Calculated properties

We ran r2SCAN and HSE06 on Ba3ZnRu2O9 (space group P63/mmc) and found that its static dielectric constant is 21.

We ran r2SCAN on Ba3YRhO6 (space group R-3c) and found that its static dielectric constant is 15.

When RbBrF2 (space group R-3m) is calculated with PBEsol, the static dielectric constant is 5.

When Mg3Si4O10(O2) (space group Cc) is calculated with r2SCAN and r2SCAN+rVV10, the static dielectric constant is 6.

We ran r2SCAN on jeremejevite (Al6(BO3)5F3) and found that its static dielectric constant is 6.

When rhodium(III) fluoride (RhF3) (space group R-3c) is calculated with r2SCAN, the static dielectric constant is 7.

When beta-BBO (barium metaborate) (+1% axial strain in the [0001] direction) is calculated with PBEsol, the static dielectric constant is 8. As measured, unstrained BaB2O4 (β, R3c) has a static permittivity of 8.1 (single crystal, along c, unclamped).

We ran r2SCAN and r2SCAN+rVV10 on cubic caesium tin bromide and found that its static dielectric constant is 61.

We ran PBEsol on Ca2OPo (space group P4/nmm) and found that its static dielectric constant is 15.

We ran r2SCAN on SrPtWO6 (space group P312) and found that its static dielectric constant is 14.

When strontium calcium rhodium oxide (Sr3CaRhO6) (space group R-3c) is calculated with PBEsol+U, the static dielectric constant is 16.

When CsVOBr3Cl (space group P1) is calculated with PBEsol (remark: doubtful), the static dielectric constant is 8.

When orthorhombic lithium aluminum hexafluoride is calculated with r2SCAN, the static dielectric constant is 7.

When lithium gadolinium chloride (LiGdCl4) (space group I4_1/a) is calculated with r2SCAN and HSE06, the static dielectric constant is 9.

When magnesium vanadium oxide (MgVO3) (space group Cmcm) is calculated with PBEsol+U, the static dielectric constant is 6.

We ran PBEsol on NaC9H7O7 (space group P-1) (-1.5% uniaxial deformation along [001], cell otherwise fixed) (remark: doubtful: the cell isn't fully relaxed) and found that its static dielectric constant is 5.